{"formula": "monoclinic zirconia", "case": "carbon dopant on an oxygen site paired with a titanium dopant on a zirconium site (CO–TiZr)", "xc": "HSE06", "remark": "the host may rearrange around C_O–Ti_Zr(+6); C_O–Ti_Zr(+6) may not be converged; C_O(+6) may not be converged; the host may rearrange around Ti_Zr(+2)", "association energy for Fermi level at the host's own trapped hole's level (isolated defects minus complex) [eV]": 0.45}
{"formula": "tetragonal germanium dioxide", "case": "silicon dopant on a germanium site paired with a germanium vacancy defect (SiGe–VGe)", "xc": "HSE06", "remark": "Si_Ge–v_Ge can rearrange into a lower defect; v_Ge can rearrange into a lower defect", "association energy for E_F at midgap (isolated defects minus complex) [eV]": 0.31}
{"formula": "monoclinic HfO2", "sg": "P21/c", "case": "Sn on Hf's site next to interstitial O", "xc": "HSE06", "remark": "the host may rearrange around Sn_Hf–O_i(-4)", "association energy for (Sn_{Hf}-O_{i})′′′′ from Sn_{Hf}′′ + O_{i}′′ (isolated defects minus complex) [eV]": -0.13}
{"formula": "2H-tungsten diselenide", "sg": "P63/mmc, No. 194", "case": "selenium–tungsten divacancy (VSe–VW)", "xc": "HSE06", "remark": "a lower state of v_Se–v_W(-1) may be missing", "association energy for (Vac_{Se}-Vac_{W})′ from Vac_{Se}^{×} + Vac_{W}′ (isolated defects minus complex) [eV]": 2.24}
{"formula": "carbon", "sg": "Fd-3m, No. 227", "case": "substitutional boron dopant paired with a substitutional sulfur dopant (BC–SC)", "xc": "HSE06", "association energy for (B_{C}-S_{C})^{•} from B_{C}′ + S_{C}^{••} (isolated defects minus complex) [eV]": 3.02, "association energy for (B_{C}-S_{C})^{×} from B_{C}′ + S_{C}^{•} (isolated defects minus complex) [eV]": 1.69, "association energy for (B_{C}-S_{C})′ from B_{C}′ + S_{C}^{×} (isolated defects minus complex) [eV]": 0.65}
{"formula": "diamond cubic silicon", "case": "substitutional arsenic dopant paired with a substitutional tellurium dopant (AsSi–TeSi)", "xc": "HSE06", "association energy for E_F at the VBM (isolated defects minus complex) [eV]": -0.95, "association energy for E_F at midgap (isolated defects minus complex) [eV]": 0.12, "association energy for E_F at the CBM (isolated defects minus complex) [eV]": 0.72, "association energy for neutral defects (isolated defects minus complex) [eV]": 0.72}
{"formula": "zinc-blende InP", "sg": "F-43m", "case": "C on P's site next to Mg on In's site", "xc": "HSE06", "association energy for (C_{P}-Mg_{In})′ from C_{P}′ + Mg_{In}′ + h⁺ (isolated defects minus complex) [eV]": 0.03, "association energy for (C_{P}-Mg_{In})′′ from C_{P}′ + Mg_{In}′ (isolated defects minus complex) [eV]": -0.41}
{"formula": "HZO", "sg": "Pc, No. 7", "case": "gallium dopant on a hafnium site paired with a lanthanum dopant on a zirconium site (GaHf–LaZr), ordered arrangement of the alloy atoms", "xc": "r2SCAN", "remark": "the host may rearrange around Ga_Hf–La_Zr(0)", "association energy for (Ga_{Hf}-La_{Zr})^{×} from Ga_{Hf}^{×} + La_{Zr}^{×} (isolated defects minus complex) [eV]": 1.05}
{"formula": "C-type yttrium oxide", "case": "fluorine dopant on an oxygen site paired with a zirconium dopant on an yttrium site (FO–ZrY)", "xc": "HSE06", "association energy for Fermi level at the host's own trapped hole's level (isolated defects minus complex) [eV]": -0.40, "association energy for E_F at midgap (isolated defects minus complex) [eV]": -0.40, "association energy for E_F at the CBM (isolated defects minus complex) [eV]": 0.15, "association energy for neutral defects (isolated defects minus complex) [eV]": 0.56}
{"formula": "α-quartz silica", "case": "hafnium dopant on a silicon site paired with a sulfur dopant on an oxygen site (HfSi–SO)", "xc": "PBE0", "remark": "the host may rearrange around Hf_Si–S_O(+2); S_O(+2) may not be converged; the host may rearrange around S_O(+2)", "association energy for (Hf_{Si}-S_{O})^{••} from Hf_{Si}^{×} + S_{O}^{••} (isolated defects minus complex) [eV]": 1.73}
{"formula": "bixbyite In2O3", "sg": "Ia-3", "case": "Al on In's site next to Mg on In's site", "xc": "HSE06", "remark": "the host may rearrange around Al_In–Mg_In(+2); the host may rearrange around Mg_In(+1)", "association energy for (Al_{In}-Mg_{In})^{••} from Al_{In}^{•} + Mg_{In}^{•} (isolated defects minus complex) [eV]": 0.08}
{"formula": "2H-molybdenum disulfide", "sg": "P63/mmc, No. 194", "case": "nitrogen dopant on a sulfur site paired with a tungsten dopant on a molybdenum site (NS–WMo)", "xc": "HSE06", "association energy for E_F at the VBM (isolated defects minus complex) [eV]": 0.07, "association energy for E_F at midgap (isolated defects minus complex) [eV]": 0.07, "association energy for E_F at the CBM (isolated defects minus complex) [eV]": 0.07, "association energy for neutral defects (isolated defects minus complex) [eV]": 0.07}
{"formula": "MgO", "sg": "Fm-3m", "case": "Al on Mg's site next to Li on Mg's site", "xc": "PBE0", "association energy for (Al_{Mg}-Li_{Mg})^{•} from Al_{Mg}^{•} + Li_{Mg}^{×} (isolated defects minus complex) [eV]": 0.12, "association energy for (Al_{Mg}-Li_{Mg})^{×} from Al_{Mg}^{•} + Li_{Mg}′ (isolated defects minus complex) [eV]": 0.44}
{"formula": "4H-SiC", "sg": "P63mc", "case": "P on C's site next to interstitial O", "xc": "r2SCAN", "remark": "P_C–O_i(+1) is lower with its parts further apart", "association energy for (P_{C}-O_{i})^{•} from P_{C}^{•} + O_{i}^{×} (isolated defects minus complex) [eV]": -0.13}
{"formula": "wurtzite AlN", "sg": "P63mc", "case": "Ge on Al's site next to Zr on Al's site", "xc": "r2SCAN", "remark": "the host may rearrange around Ge_Al–Zr_Al(-2)", "association energy for (Ge_{Al}-Zr_{Al})′′ from Ge_{Al}′ + Zr_{Al}′ (isolated defects minus complex) [eV]": 1.30}
{"formula": "alpha-gallium nitride", "case": "lithium dopant on a gallium site paired with a zinc dopant on a gallium site (LiGa–ZnGa)", "xc": "HSE06", "remark": "the host may rearrange around Li_Ga–Zn_Ga(0)", "association energy for (Li_{Ga}-Zn_{Ga})^{×} from Li_{Ga}^{×} + Zn_{Ga}^{×} (isolated defects minus complex) [eV]": 0.96}